Within DFT (r2SCAN), LaNiCu2 in R3m, #160 is found to have a La 5d electron count per atom (filled states) of 2.4, an occupied La 5d band centre relative to E_F of -2.38 eV, a La 4f electron count per atom (filled states) of 0.2, an occupied La 4f band centre relative to E_F of -2.06 eV, a Ni 3d electron count per atom (filled states) of 8.9 and an occupied Ni 3d band centre relative to E_F of -1.69 eV.
Within DFT (r2SCAN), Ca4Cu3In in Pmm2, #25 is found to have a V_zz(In) of 8.79 ×10²¹ V/m², an EFG asymmetry parameter η at the In site of 0.51, a magnitude of C_Q(In) of 164 MHz and a highest In NQR frequency of 26.8 MHz.